{"formula": "diamond (C), doped with 10^18.45 cm⁻³ Be, grown at 1700 °C", "xc": "VASP (PBEsol)", "thermodynamic supersaturation [eV]": 2.92}
{"formula": "CuAlO2, doped with 10^15.7 cm⁻³ Mg and 10^16 cm⁻³ Ag, grown at 1100 °C with anion share 0.2 and copper share 0.9", "xc": "VASP (PBEsol with hybrid band edges)", "thermodynamic supersaturation [eV]": -1.16}
{"formula": "crystal of CuAlO2 with magnesium doping of 10^20.53 per cm³, thermally annealed at 410 °C following 410 °C growth at anion share 0.62 and copper share 1 under hydrogen at 10^−1 bar", "xc": "Our DFT code (r2SCAN)", "remark": "hydrogen from H2 or its compound with the anion, whichever gives it the lower chemical potential", "thermodynamic supersaturation [eV]": -0.402}
{"formula": "550 °C-annealed GaAs with a GaP content of 50% and beryllium doping of 10^18.3 cm⁻³ (growth conditions: 800 °C, anion share 0.6, 10^−1 bar hydrogen)", "xc": "HSE (33% exact exchange) defect and phase energies in mass action", "thermodynamic supersaturation [eV]": -0.433}
{"formula": "WS2 with 30% MoS2, doped with 10^20.56 cm⁻³ Nb, grown at 900 °C with anion share 0.75 and 10^−4 bar of hydrogen, annealed at 550 °C", "xc": "VASP (PBEsol)", "remark": "hydrogen from H2 or its compound with the anion, whichever gives it the lower chemical potential", "thermodynamic supersaturation [eV]": -0.160}